{"formula": "PaOI3", "sg": "C2/m", "xc": "r²SCAN+rVV10", "electrons per atom (filled shells, I 5p)": 5.1, "band centre from the valence band top (filled shells, I 5p) [eV]": -1.57}
{"formula": "NaFeP2O6F2", "sg": "P21/c", "xc": "r²SCAN+U", "electrons per atom (filled shells, Fe 3d)": 5.6, "band centre from the valence band top (filled shells, Fe 3d) [eV]": -5.68, "electrons per atom (filled shells, P 3p)": 1.0, "band centre from the valence band top (filled shells, P 3p) [eV]": -5.08, "electrons per atom (filled shells, O 2p)": 5.1, "band centre from the valence band top (filled shells, O 2p) [eV]": -2.63}
{"formula": "TaVSi4", "sg": "P2", "xc": "r²SCAN", "electrons per atom (filled shells, Ta 5d)": 4.5, "band centre from the Fermi level (filled shells, Ta 5d) [eV]": -3.21, "electrons per atom (filled shells, V 3d)": 4.2, "band centre from the Fermi level (filled shells, V 3d) [eV]": -2.08, "electrons per atom (filled shells, Si 3p)": 2.7, "band centre from the Fermi level (filled shells, Si 3p) [eV]": -4.69}
{"formula": "K3Sc2PuS6", "sg": "C2/m", "xc": "r²SCAN", "electrons per atom (filled shells, S 3p)": 4.9, "band centre from the valence band top (filled shells, S 3p) [eV]": -2.85}
{"formula": "CoIr2", "sg": "Pnma", "xc": "r²SCAN", "electrons per atom (filled shells, Co 3d)": 7.7, "band centre from the Fermi level (filled shells, Co 3d) [eV]": -2.66, "electrons per atom (filled shells, Ir 5d)": 7.9, "band centre from the Fermi level (filled shells, Ir 5d) [eV]": -3.77}
{"formula": "C14H12BrNO", "sg": "P-1", "xc": "r²SCAN+rVV10", "electrons per atom (filled shells, C 2p)": 2.8, "band centre from the valence band top (filled shells, C 2p) [eV]": -5.52, "electrons per atom (filled shells, H 1s)": 0.7, "band centre from the valence band top (filled shells, H 1s) [eV]": -6.54, "electrons per atom (filled shells, O 2p)": 4.6, "band centre from the valence band top (filled shells, O 2p) [eV]": -4.37}
{"formula": "CaIn3Sn", "sg": "Cmcm", "xc": "r²SCAN", "electrons per atom (filled shells, In 5s)": 1.3, "band centre from the Fermi level (filled shells, In 5s) [eV]": -4.89, "electrons per atom (filled shells, In 5p)": 1.9, "band centre from the Fermi level (filled shells, In 5p) [eV]": -3.31, "electrons per atom (filled shells, Sn 5s)": 1.5, "band centre from the Fermi level (filled shells, Sn 5s) [eV]": -7.13}
{"formula": "CoV2O6·2H2O", "sg": "Pnma", "xc": "r²SCAN+U", "electrons per atom (filled shells, Co 3d)": 7.1, "band centre from the valence band top (filled shells, Co 3d) [eV]": -2.20, "electrons per atom (filled shells, V 3d)": 2.9, "band centre from the valence band top (filled shells, V 3d) [eV]": -3.90, "electrons per atom (filled shells, O 2p)": 4.9, "band centre from the valence band top (filled shells, O 2p) [eV]": -3.30}
{"formula": "ordered V3Ga0.5Al0.5", "sg": "Pm-3", "xc": "r²SCAN", "electrons per atom (filled shells, Al 3p)": 2.6, "band centre from the Fermi level (filled shells, Al 3p) [eV]": -2.67}
{"formula": "TlZnGaCl4", "sg": "P21/m", "xc": "r²SCAN+rVV10", "electrons per atom (filled shells, Tl 6s)": 2.0, "band centre from the valence band top (filled shells, Tl 6s) [eV]": -3.46, "electrons per atom (filled shells, Tl 6p)": 0.7, "electrons per atom (filled shells, Zn 3d)": 10, "band centre from the valence band top (filled shells, Zn 3d) [eV]": -5.92, "electrons per atom (filled shells, Ga 4s)": 1.9}
{"formula": "Sc2Pt2Bi", "sg": "P4/mbm", "xc": "r²SCAN", "electrons per atom (filled shells, Bi 6p)": 3.5, "band centre from the Fermi level (filled shells, Bi 6p) [eV]": -3.57}
{"formula": "Rb2TiCl5F", "sg": "I4mm", "xc": "r²SCAN+rVV10", "electrons per atom (filled shells, Rb 4p)": 6.0, "band centre from the valence band top (filled shells, Rb 4p) [eV]": -8.55, "electrons per atom (filled shells, Ti 3d)": 2.1, "band centre from the valence band top (filled shells, Ti 3d) [eV]": -2.84, "electrons per atom (filled shells, Cl 3p)": 5.5, "band centre from the valence band top (filled shells, Cl 3p) [eV]": -1.45}
{"formula": "(NH4)2H2P2O6", "sg": "Pccn", "xc": "r²SCAN+rVV10", "electrons per atom (filled shells, O 2p)": 5.0, "band centre from the valence band top (filled shells, O 2p) [eV]": -2.98}
{"formula": "Sr2RhNbO6", "sg": "R-3", "xc": "r²SCAN", "electrons per atom (filled shells, Rh 4d)": 7.2, "band centre from the valence band top (filled shells, Rh 4d) [eV]": -2.68, "electrons per atom (filled shells, Nb 4d)": 2.7, "band centre from the valence band top (filled shells, Nb 4d) [eV]": -5.12, "electrons per atom (filled shells, O 2p)": 5.0, "band centre from the valence band top (filled shells, O 2p) [eV]": -3.78}
{"formula": "Cs2Sc2HfTe6", "sg": "C2/m", "xc": "r²SCAN+rVV10", "electrons per atom (filled shells, Te 5p)": 4.7, "band centre from the valence band top (filled shells, Te 5p) [eV]": -2.33}
{"formula": "La2Ir3Al5", "sg": "Ibam", "xc": "r²SCAN", "electrons per atom (filled shells, La 5d)": 2.2, "band centre from the Fermi level (filled shells, La 5d) [eV]": -2.49, "electrons per atom (filled shells, La 4f)": 0.2, "band centre from the Fermi level (filled shells, La 4f) [eV]": -1.81, "electrons per atom (filled shells, Ir 5d)": 8.1, "band centre from the Fermi level (filled shells, Ir 5d) [eV]": -2.67}
{"formula": "Pd2AuSn2", "sg": "P-3m1", "xc": "r²SCAN", "electrons per atom (filled shells, Pd 4d)": 9.4, "band centre from the Fermi level (filled shells, Pd 4d) [eV]": -3.39, "electrons per atom (filled shells, Au 5d)": 9.7, "band centre from the Fermi level (filled shells, Au 5d) [eV]": -4.34, "electrons per atom (filled shells, Sn 5s)": 1.5, "band centre from the Fermi level (filled shells, Sn 5s) [eV]": -7.52}
{"formula": "Cs2Hg2SnCl4", "sg": "I4/mmm", "xc": "r²SCAN+rVV10", "electrons per atom (filled shells, Sn 5p)": 1.9, "electrons per atom (filled shells, Cl 3p)": 5.7, "band centre from the Fermi level (filled shells, Cl 3p) [eV]": -3.67}
{"formula": "Cd(IO3)2 (cadmium(II) iodate)", "sg": "P212121", "xc": "r²SCAN+rVV10", "electrons per atom (filled shells, Cd 4d)": 9.9, "band centre from the valence band top (filled shells, Cd 4d) [eV]": -5.89, "electrons per atom (filled shells, I 5p)": 2.2, "band centre from the valence band top (filled shells, I 5p) [eV]": -4.94, "electrons per atom (filled shells, O 2p)": 5.0, "band centre from the valence band top (filled shells, O 2p) [eV]": -2.25}
{"formula": "La2Rh5InSi2", "sg": "P4/mbm", "xc": "r²SCAN", "electrons per atom (filled shells, La 5d)": 2.2, "band centre from the Fermi level (filled shells, La 5d) [eV]": -3.37, "electrons per atom (filled shells, La 4f)": 0.2, "band centre from the Fermi level (filled shells, La 4f) [eV]": -2.61, "electrons per atom (filled shells, Rh 4d)": 8.4, "band centre from the Fermi level (filled shells, Rh 4d) [eV]": -2.92}
{"formula": "La3N2S", "sg": "P-3m1", "xc": "r²SCAN", "electrons per atom (filled shells, La 5d)": 1.5, "band centre from the Fermi level (filled shells, La 5d) [eV]": -2.81, "electrons per atom (filled shells, La 4f)": 0.2, "band centre from the Fermi level (filled shells, La 4f) [eV]": -2.66, "electrons per atom (filled shells, N 2p)": 4.0, "band centre from the Fermi level (filled shells, N 2p) [eV]": -2.68}
{"formula": "Ni5Pt6Sn", "sg": "Immm", "xc": "r²SCAN", "electrons per atom (filled shells, Ni 3d)": 8.7, "band centre from the Fermi level (filled shells, Ni 3d) [eV]": -1.99, "electrons per atom (filled shells, Pt 5d)": 9.0, "band centre from the Fermi level (filled shells, Pt 5d) [eV]": -3.70, "electrons per atom (filled shells, Sn 5s)": 1.4, "band centre from the Fermi level (filled shells, Sn 5s) [eV]": -8.82}
{"formula": "NaY3SiS7", "sg": "P63", "xc": "r²SCAN", "electrons per atom (filled shells, Y 4d)": 1.7, "electrons per atom (filled shells, Si 3p)": 2.2, "electrons per atom (filled shells, S 3p)": 4.8, "band centre from the valence band top (filled shells, S 3p) [eV]": -2.10}
{"formula": "La3Ni4Cu2", "sg": "C2/m", "xc": "r²SCAN", "electrons per atom (filled shells, La 5d)": 2.3, "band centre from the Fermi level (filled shells, La 5d) [eV]": -2.44, "electrons per atom (filled shells, La 4f)": 0.2, "band centre from the Fermi level (filled shells, La 4f) [eV]": -1.81, "electrons per atom (filled shells, Ni 3d)": 8.9, "band centre from the Fermi level (filled shells, Ni 3d) [eV]": -1.68}